Simulation summary

HSE06+SOC predicts that positive charge carriers (holes) in ordered Mg0.5Hg0.5Se [Pmn2_1] has a Seebeck coefficient at 600 K (doping 1e+18 per cm³) of 559 μV/K, a Seebeck coefficient at 600 K (doping 1e+19 per cm³) of 363 μV/K, a Seebeck coefficient at 600 K (doping 1e+20 per cm³) of 185 μV/K and a Seebeck coefficient at 600 K (doping 1e+21 per cm³) of 72 μV/K.

r²SCAN+SOC predicts that positive charge carriers (holes) in luzonite-type In0.25Ga0.75As (remark: The undoped crystal's own electrons and holes change the coefficient by 10 μV/K or more up to 10¹⁸ per cm³ at 600 K and up to 10¹⁹ at 900 K, and the second set's often at heavier doping and lower temperature too. Those values hang on the gap, and on giving electrons and holes the same relaxation time. r2SCAN usually makes a gap too narrow. HSE06 gives these bands a gap of 0.89 eV) has a Seebeck coefficient at 600 K (doping 1e+18 per cm³) of 545 μV/K, a Seebeck coefficient at 600 K (doping 1e+19 per cm³) of 362 μV/K, a Seebeck coefficient at 600 K (doping 1e+20 per cm³) of 186 μV/K and a Seebeck coefficient at 600 K (doping 1e+21 per cm³) of 76 μV/K.

HSE06+SOC predicts that conduction-band electrons in ZnSnSbP [Cc] has a Seebeck coefficient at 600 K (doping 1e+18 per cm³) of -474 μV/K, a Seebeck coefficient at 600 K (doping 1e+19 per cm³) of -293 μV/K, a Seebeck coefficient at 600 K (doping 1e+20 per cm³) of -165 μV/K and a Seebeck coefficient at 600 K (doping 1e+21 per cm³) of -80 μV/K.

HSE06+SOC predicts that conduction-band electrons in AgIn3P2Te2 [P-4m2] has a Seebeck coefficient at 600 K (doping 1e+18 per cm³) of -267 μV/K and a Seebeck coefficient at 600 K (doping 1e+19 per cm³) of -110 μV/K.

r²SCAN+SOC gives positive charge carriers (holes) in BaCaMgSb2 [Cmc2_1] (remark: The undoped crystal's own electrons and holes change the coefficient by 10 μV/K or more up to 10¹⁸ per cm³ at 600 K and up to 10¹⁹ at 900 K, and the second set's often at heavier doping and lower temperature too. Those values hang on the gap, and on giving electrons and holes the same relaxation time. r2SCAN usually makes a gap too narrow. HSE06 gives these bands a gap of 0.63 eV) a Seebeck coefficient at 600 K (doping 1e+18 per cm³) of 428 μV/K, a Seebeck coefficient at 600 K (doping 1e+19 per cm³) of 271 μV/K, a Seebeck coefficient at 600 K (doping 1e+20 per cm³) of 118 μV/K and a Seebeck coefficient at 600 K (doping 1e+21 per cm³) of 45 μV/K.

r²SCAN+SOC predicts that electrons in wurtzite GaAs [P63mc] has a Seebeck coefficient at 600 K (doping 1e+18 per cm³) of -338 μV/K, a Seebeck coefficient at 600 K (doping 1e+19 per cm³) of -199 μV/K and a Seebeck coefficient at 600 K (doping 1e+20 per cm³) of -131 μV/K.

r²SCAN+SOC predicts that positive charge carriers (holes) in CaAl2Sb2O7 [R32] has a Seebeck coefficient at 600 K (doping 1e+18 per cm³) of 731 μV/K, a Seebeck coefficient at 600 K (doping 1e+19 per cm³) of 533 μV/K, a Seebeck coefficient at 600 K (doping 1e+20 per cm³) of 338 μV/K and a Seebeck coefficient at 600 K (doping 1e+21 per cm³) of 166 μV/K.

r²SCAN+SOC gives positive charge carriers (holes) in CuInTeS [Cc] (remark: The undoped crystal's own electrons and holes change the coefficient by 10 μV/K or more up to 10¹⁸ per cm³ at 600 K and up to 10¹⁹ at 900 K, and the second set's often at heavier doping and lower temperature too. Those values, of which some even have their sign reversed, hang on the gap, and on giving electrons and holes the same relaxation time. r2SCAN usually makes a gap too narrow. HSE06 gives these bands a gap of 1.00 eV) a Seebeck coefficient at 600 K (doping 1e+18 per cm³) of 314 μV/K, a Seebeck coefficient at 600 K (doping 1e+19 per cm³) of 439 μV/K, a Seebeck coefficient at 600 K (doping 1e+20 per cm³) of 259 μV/K and a Seebeck coefficient at 600 K (doping 1e+21 per cm³) of 117 μV/K.

HSE06+SOC gives positive charge carriers (holes) in Na2Mg(SeO4)2·2H2O [P-1] (remark: The holes are so heavy that they may hop rather than move in bands, which the calculation assumes) a Seebeck coefficient at 600 K (doping 1e+18 per cm³) of 830 μV/K, a Seebeck coefficient at 600 K (doping 1e+19 per cm³) of 631 μV/K, a Seebeck coefficient at 600 K (doping 1e+20 per cm³) of 433 μV/K and a Seebeck coefficient at 600 K (doping 1e+21 per cm³) of 239 μV/K.

HSE06+SOC predicts that positive charge carriers (holes) in Al2(CN2)3 [R-3c] has a Seebeck coefficient at 600 K (doping 1e+18 per cm³) of 782 μV/K, a Seebeck coefficient at 600 K (doping 1e+19 per cm³) of 584 μV/K, a Seebeck coefficient at 600 K (doping 1e+20 per cm³) of 386 μV/K and a Seebeck coefficient at 600 K (doping 1e+21 per cm³) of 194 μV/K.

HSE06+SOC predicts that positive charge carriers (holes) in SrMg2N2 [P-3m1] has a Seebeck coefficient at 600 K (doping 1e+18 per cm³) of 768 μV/K, a Seebeck coefficient at 600 K (doping 1e+19 per cm³) of 570 μV/K, a Seebeck coefficient at 600 K (doping 1e+20 per cm³) of 373 μV/K and a Seebeck coefficient at 600 K (doping 1e+21 per cm³) of 189 μV/K.

r²SCAN+SOC gives conduction-band electrons in Ba2SrSnO [Imma] (remark: The undoped crystal's own electrons and holes change the coefficient by 10 μV/K or more up to 10¹⁹ per cm³ at 300 K, up to 10²⁰ at 600 K and up to 10²⁰ at 900 K, and the second set's often at heavier doping and lower temperature too. Those values, of which some even have their sign reversed, hang on the overlap, and on giving electrons and holes the same relaxation time. r2SCAN can close a real gap. HSE06 gives these bands no gap) a Seebeck coefficient at 600 K (doping 1e+18 per cm³) of 3 μV/K, a Seebeck coefficient at 600 K (doping 1e+19 per cm³) of -23 μV/K, a Seebeck coefficient at 600 K (doping 1e+20 per cm³) of -100 μV/K and a Seebeck coefficient at 600 K (doping 1e+21 per cm³) of -69 μV/K.

r²SCAN+SOC gives positive charge carriers (holes) in SbO(AsO4) [C2/c] a Seebeck coefficient at 600 K (doping 1e+18 per cm³) of 799 μV/K, a Seebeck coefficient at 600 K (doping 1e+19 per cm³) of 601 μV/K, a Seebeck coefficient at 600 K (doping 1e+20 per cm³) of 402 μV/K and a Seebeck coefficient at 600 K (doping 1e+21 per cm³) of 204 μV/K.

HSE06+SOC predicts that positive charge carriers (holes) in Sr2Bi2O2S3 [C2/m] has a Seebeck coefficient at 600 K (doping 1e+18 per cm³) of 550 μV/K, a Seebeck coefficient at 600 K (doping 1e+19 per cm³) of 355 μV/K, a Seebeck coefficient at 600 K (doping 1e+20 per cm³) of 184 μV/K and a Seebeck coefficient at 600 K (doping 1e+21 per cm³) of 71 μV/K.

HSE06+SOC gives positive charge carriers (holes) in Ca3Al2Si2 [Immm] a Seebeck coefficient at 600 K (doping 1e+18 per cm³) of -1 μV/K, a Seebeck coefficient at 600 K (doping 1e+19 per cm³) of -1 μV/K, a Seebeck coefficient at 600 K (doping 1e+20 per cm³) of -1 μV/K and a Seebeck coefficient at 600 K (doping 1e+21 per cm³) of -5 μV/K.

HSE06+SOC gives holes in pyrite-type OsS2 [Pa-3] a Seebeck coefficient at 600 K (doping 1e+18 per cm³) of 462 μV/K, a Seebeck coefficient at 600 K (doping 1e+19 per cm³) of 584 μV/K, a Seebeck coefficient at 600 K (doping 1e+20 per cm³) of 392 μV/K and a Seebeck coefficient at 600 K (doping 1e+21 per cm³) of 206 μV/K.